Calculated properties

formula; space group; system; observed; method; remark; result
HgCdAs4; Pc; -; -; r2SCAN+rVV10; -; bulk modulus B 52 GPa
BaBiBS4; C2/m; S antisite on the B site, at the chemical potential limit most favorable to the defect; -; r2SCAN with HSE06 band edges; -; "formation energy at the VBM for charge state +1 -0.51 eV; formation energy at the VBM for charge state 0 1.34 eV; formation energy at the VBM for charge state -1 2.29 eV"
Sc2AlGaW2O12; P-3; -; -; GGA-PBEsol; -; "frequency of the lowest Γ-point optical mode (negative values denote imaginary frequencies) 61.99 cm-1; ⟨ε∞⟩ 5.563; mean long-wavelength refractive index 2.358; birefringence Δn (ne − no) -0.228"
ThRh2; P6_3/mmc; hole carriers; -; r2SCAN+SOC; The undoped crystal's own electrons and holes change the coefficient by 10 μV/K or more up to 10²¹ per cm³ at 300 K, up to 10²¹ at 600 K and up to 10²¹ at 900 K, and the second set's often at heavier doping and lower temperature too. Those values, of which some even have their sign reversed, hang on the overlap, and on giving electrons and holes the same relaxation time. HSE06 gives these bands no gap; "Seebeck coefficient at 600 K and a carrier concentration of 1e+18 cm⁻³ -5 μV K⁻¹; Seebeck coefficient at 600 K and a carrier concentration of 1e+19 cm⁻³ -5 μV K⁻¹; Seebeck coefficient at 600 K and a carrier concentration of 1e+20 cm⁻³ -3 μV K⁻¹; Seebeck coefficient at 600 K and a carrier concentration of 1e+21 cm⁻³ 12 μV K⁻¹"
La4GeP2Se; P2/m; -; -; GGA-PBEsol; -; near-Fermi-level density of states (DOS, window half-width ≈ 0.4 eV) 0.347 states/eV per atom
La2Ti2SiO9; C2/m; F-for-O substitution, Wyckoff site 8j, x = 0.16, y = 0.26, z = 0.48, optimal growth conditions for forming the defect; -; r2SCAN with HSE06 band edges; further charges may be stable; formation energy at the VBM for charge state +1 -3.86 eV
MnHfF6; Fm-3m; spins up-up-down-down; -; r2SCAN0; -; "largest on-site spin moment 4.685 μ_B; relative total energy (ferromagnetic start = 0) -0.792 meV per Mn atom"
Cu2Fe2Br7; C2/c; -; -; r2SCAN+U+rVV10; -; magnetization M 0.00 μ_B/atom
C12H8Eu2N4O14; C2/c; -; -; r2SCAN+rVV10; -; "exfoliation energy 42.0 meV/Å^2; exfoliation energy per atom 46 meV/atom; exfoliation energy without layer relaxation 52.8 meV/Å^2; single-layer ionization energy (IE) 6.47 eV"
Mo6Al7; R-3m; uniaxial ε_[0001] = +2%, ε⊥ = 0; -; r²SCAN; -; "average nearest-neighbor distance ⟨dNN⟩ 2.570 angstrom; shortest Mo nearest-neighbour distance 2.535 angstrom; largest Mo–ligand distance in the first coordination shell 3.167 angstrom"
TbFe2Al10; Cmcm; -; -; r²SCAN; -; "second-order elastic constant C44 79.7 GPa; second-order elastic constant C55 77.7 GPa; second-order elastic constant C66 59.8 GPa"
NaLi2SiF8; P2/m; -; -; r²SCAN; -; formation energy per atom -3.01 eV per atom
Pd3RhTe6; R3; -; -; r²SCAN; -; "modulus of rigidity 18.8 GPa; Young modulus 52.4 GPa; Poisson coefficient 0.40; ρ_calc 8.05 g/cm³; bulk modulus B 80.0 GPa; elastic anisotropy index Aᵁ 1.3"
NaPbYF6; P4_2nm; -; -; r2SCAN+SOC; -; "spin-splitting energy ΔE (VB) 0.00 meV; valence-band linear Rashba/Dresselhaus spin-splitting coefficient 0.08 eV Å; spin splitting of the conduction band 18 meV; conduction band spin splitting parameter αc 0.18 eV Å"
GaBP2 (11-20); P3m1; 7.0-Å-thick slab; -; r²SCAN; -; surface ionisation energy 5.55 eV
tetragonal Ruddlesden-Popper Sr3Hf2O7; I4/mmm; -; -; r2SCAN+SOC; -; "spin-splitting energy ΔE (VB) 0.00 meV; valence-band linear Rashba/Dresselhaus spin-splitting coefficient 0.00 eV Å; spin splitting of the conduction band 0.00 meV; conduction band spin splitting parameter αc 0.00 eV Å"
Cu2MnSiSe4; I-42m; keeping the Cu2CdSiSe4 lattice; -; r²SCAN; -; frequency of the lowest Γ-point optical mode (negative values denote imaginary frequencies) 59.87 cm-1
A15 Nb3Ge; Pm-3n; -; Debye temperature 302 K; B3LYP; -; Debye temperature TD 232 K
VN/In2AsP (110) stack; -; -; -; r2SCAN with HSE06 band edges; "this method failed a lab check: a barrier's change between two contacts on one III–V crystal; this method failed a lab check: a barrier's change between two nitrides or other such compounds on Si or Ge"; "φBn 0.02 eV; φBp 0.73 eV"
BaCu2SnTe4; Ama2; -; -; HSE; -; calculated Eg^dir 1.33 eV
Hg3UTe2Br6; C2/m; -; -; r2SCAN+U; -; "magnitude of the spin contribution to the uranium magnetic moment in the presence of SOC 1.81 μ_B; total spin magnetization with SOC 1.89 μB per formula unit"
Ba2TaOS3; Immm; -; -; r²SCAN; -; volume 23.0 Å³ per atom
VWCrRh9; R3m; -; -; r2SCAN+SOC; -; net spin magnetization 0.12 T
AgIn5S8; P-42m; -; AgIn5S8 (spinel, Fd-3m): density 4.85 g/cm³ (experimental, not X-ray); r2SCAN+rVV10; -; "E_above_hull 64 meV/atom; cohesive energy of the solid 3.60 eV per atom; ρ_calc 4.43 g/cm³"